Calculated properties

r2SCAN+rVV10 with HSE06 band edges run on orthorhombic BaTiO3 (100) covered by cubic PbS (100) finished: valence offset (film less substrate) = 2.81 eV
r2SCAN+SOC run on orthorhombic Cs4Mo5O15(P2O7) [C222_1] finished: valence spin splitting = 0.00 meV, conduction spin splitting = 0.00 meV
r2SCAN run on orthorhombic FeNi5Pt2 [Pbam] finished: nearest neighbours (Fe–Ni) = 2.55 Å, nearest neighbours (Ni–Ni) = 2.55 Å, nearest neighbours (Ni–Pt) = 2.56 Å
PBEsol run on Lu5N3O3 [Pmm2] (remark: without LO-TO splitting) finished: highest zone-center phonon = 712 cm⁻¹
r2SCAN run on monoclinic LiAgSc2Se4 [P2/m] finished: energy above hull = 21 meV/atom, cohesive energy = 4.36 eV/atom, density = 5.03 g/cm³
r2SCAN+rVV10 run on rhombohedral FrGdSe2 [R-3m] finished: largest spin moment within a sphere = 6.99 μB
r2SCAN run on HfTiSnO6 [P42nm] (remark: without LO-TO splitting) finished: highest zone-center phonon = 789 cm⁻¹
r2SCAN run on tetragonal Nb4GaSb2 [I4/mcm] finished: electrons per atom (filled shells, Sb 5s) = 1.5, band centre from the Fermi level (filled shells, Sb 5s) = -10.12 eV, electrons per atom (filled shells, Sb 5p) = 3.4, band centre from the Fermi level (filled shells, Sb 5p) = -3.48 eV
r2SCAN run on cubic VMoCr2 [Fm-3m] finished: site moments (V) = -1.24 μB, site moments (Mo) = -0.59 μB, site moments (Cr) = 1.34 μB
LDA (VWN) run on cubic ScNiAs [F-43m], at the lattice parameters of ScPdAs finished: magnetic moment = 0.00 μB per atom
r2SCAN+rVV10 run on cubic ZnS (110) on a tetragonal SnO2 (100) substrate finished: work of separation = 0.39 J/m², shortest distance across = 2.03 Å, interface dipole = -0.37 eV
HSE06 run on tetragonal TaRu3 [I4/mmm] finished: computed band gap = 0.00 eV
r2SCAN run on Mg2In5Ga [Cmcm] finished: computed band gap = 0.00 eV
HSE06 run on aluminium cyclohexaphosphate (AlP3O9) finished: electronic permittivity = 2.18, refractive index = 1.48, birefringence = 0.018, reflectance below the gap = 0.037, electronic polarisability = 12.3 Å³ per formula unit; vs expt.: AlP3O9 (amorphous): refractive index 1.531 (at 546.06 nm, melt-quenched glass)
PET-OMAD-S (machine-learned potential) run on orthorhombic MgSeO4 [Cmcm] finished: mean lattice thermal conductivity at 300 K = 7.046 W/(m K), mean lattice thermal conductivity at 300 K with a single isotope of each element = 7.137 W/(m K)
r2SCAN+U run on CsPu2F7 [Cmmm] finished: energy above hull = 51 meV/atom, density = 6.12 g/cm³
r2SCAN run on orthorhombic Zr9S [Fddd] finished: magnetic moment = 0.00 μB per atom
r2SCAN run on tetragonal Sr2In7Sn [P-4m2] finished: resistivity times mean free path along worst axis = 105 ×10⁻¹⁶ Ω m²
r2SCAN run on tetragonal V2RhPt9 [P4/mmm] finished: volume = 14.8 Å³ per atom
r2SCAN shifted to the HSE06 gap run on CmCoH4 [Cmcm] finished: refractive index at long wavelengths = 3.06, electronic permittivity = 9.34, refractive index at 589 nm = 3.63, birefringence at long wavelengths = 0.115, birefringence at 589 nm = 0.101, onset of direct absorption at 1 per μm = 1.71 eV
PBEsol run on orthorhombic ordered Sn0.75Ge0.25Te [Pmmm] finished: energy relative to the P2/c order = 2.904 meV/atom
r2SCAN run on monoclinic Na3CePu2S6 [C2/m] finished: magnetic moment = 0.92 μB per atom
r2SCAN run on triclinic Sr2Ru7O18 [P-1], neutral O vacancy, 2i, frac. coords. 0.32 0.52 0.48, μ_O at the O-rich limit finished: unrelaxed formation energy = 3.26 eV, change of net moment = 0.1 μB
vdW-DF-cx run on BiSeO [I4/mmm], P substituting for Se, 1 in 10 (remark: doubtful: the moment doesn't fit the electron count, so bands are partly filled on this k-mesh) finished: net spin moment of the cell = 0.809 μB, largest spin moment on one atom = 0.196 μB